amorphous Ga0.63Zn0.32Mg0.05O1.32 by r2SCAN+rVV10 (remark: a learned potential made the glass) => specific heat capacity in the harmonic approximation at 100 K 0.220 J/(g K), specific heat capacity in the harmonic approximation at 150 K 0.321 J/(g K), specific heat capacity in the harmonic approximation at 200 K 0.399 J/(g K), specific heat capacity in the harmonic approximation at 250 K 0.458 J/(g K), specific heat capacity in the harmonic approximation at 300 K 0.502 J/(g K), specific heat capacity in the harmonic approximation at 400 K 0.559 J/(g K)
amorphous Ge0.5Si0.08Se0.42 by r2SCAN+rVV10 (remark: a learned potential made the glass) => specific heat capacity in the harmonic approximation at 100 K 0.225 J/(g K), specific heat capacity in the harmonic approximation at 150 K 0.275 J/(g K), specific heat capacity in the harmonic approximation at 200 K 0.301 J/(g K), specific heat capacity in the harmonic approximation at 250 K 0.316 J/(g K), specific heat capacity in the harmonic approximation at 300 K 0.325 J/(g K), specific heat capacity in the harmonic approximation at 400 K 0.334 J/(g K)
amorphous La0.72Al0.28O1.5 by r2SCAN+rVV10 (remark: a learned potential made the glass) => specific heat capacity in the harmonic approximation at 500 K 0.432 J/(g K), specific heat capacity in the harmonic approximation at 600 K 0.443 J/(g K)
a-Hf0.54Si0.24Al0.11Ti0.11O1.945 by r2SCAN+rVV10 (remark: a learned potential made the glass) => specific heat capacity in the harmonic approximation at 500 K 0.442 J/(g K), specific heat capacity in the harmonic approximation at 600 K 0.462 J/(g K)
amorphous B-H-N (18 at.% H and 8 at.% N, balance B, density 2.446 g/cm³) by r2SCAN+rVV10 (remark: a learned potential made the glass; the glass is under strong stress) => specific heat capacity in the harmonic approximation at 100 K 0.144 J/(g K), specific heat capacity in the harmonic approximation at 150 K 0.350 J/(g K), specific heat capacity in the harmonic approximation at 200 K 0.596 J/(g K), specific heat capacity in the harmonic approximation at 250 K 0.846 J/(g K), specific heat capacity in the harmonic approximation at 300 K 1.08 J/(g K), specific heat capacity in the harmonic approximation at 400 K 1.46 J/(g K)
a-Hf0.57Al0.43O1.785 by r2SCAN+rVV10 (remark: a learned potential made the glass) => specific heat capacity in the harmonic approximation at 500 K 0.426 J/(g K), specific heat capacity in the harmonic approximation at 600 K 0.444 J/(g K)
amorphous Si67N33 at 2.327 g/cm³ by r2SCAN+rVV10 (remark: a learned potential made the glass) => specific heat capacity in the harmonic approximation at 500 K 0.907 J/(g K), specific heat capacity in the harmonic approximation at 600 K 0.949 J/(g K)
amorphous Ge0.38S0.62 by r2SCAN+rVV10 (remark: a learned potential made the glass) => specific heat capacity in the harmonic approximation at 100 K 0.273 J/(g K), specific heat capacity in the harmonic approximation at 150 K 0.359 J/(g K), specific heat capacity in the harmonic approximation at 200 K 0.413 J/(g K), specific heat capacity in the harmonic approximation at 250 K 0.447 J/(g K), specific heat capacity in the harmonic approximation at 300 K 0.468 J/(g K), specific heat capacity in the harmonic approximation at 400 K 0.491 J/(g K)
amorphous In0.74W0.18Zn0.08O1.73 by r2SCAN+rVV10 (remark: a learned potential made the glass) => specific heat capacity in the harmonic approximation at 500 K 0.406 J/(g K), specific heat capacity in the harmonic approximation at 600 K 0.419 J/(g K)
amorphous Co0.41Zr0.2Fe0.15B0.24 by r²SCAN (remark: a learned potential made the glass) => specific heat capacity in the harmonic approximation at 500 K 0.439 J/(g K), specific heat capacity in the harmonic approximation at 600 K 0.447 J/(g K)
amorphous Co0.76Zr0.07P0.17 by r²SCAN (remark: a learned potential made the glass) => specific heat capacity in the harmonic approximation at 500 K 0.426 J/(g K), specific heat capacity in the harmonic approximation at 600 K 0.431 J/(g K)
amorphous Zr50Hf27La23 oxide by r2SCAN+rVV10 (remark: a learned potential made the glass) => specific heat capacity in the harmonic approximation at 500 K 0.417 J/(g K), specific heat capacity in the harmonic approximation at 600 K 0.429 J/(g K)